Computed values

[r²SCAN] Rh7Al (Fm-3m, no. 225): mean Bader charge (Rh) = -0.30 e, mean Bader charge (Al) = 2.08 e
[r²SCAN] CaSc2Ga3 (P4/mmm, no. 123): resistivity times mean free path along worst axis = 39.9 ×10⁻¹⁶ Ω m²
[r²SCAN] Rh3Cu (C2/m, no. 12): permittivity at 633 nm (ε1) = -31, permittivity at 633 nm (ε2) = 30
[r²SCAN] Y3Pt2ZnIn3 (P-62m, no. 189): shear modulus = 44.6 GPa, Young's modulus = 116 GPa, Poisson ratio = 0.30, density = 9.07 g/cm³, hydrostatic bulk modulus = 95.5 GPa, universal anisotropy index = 1.2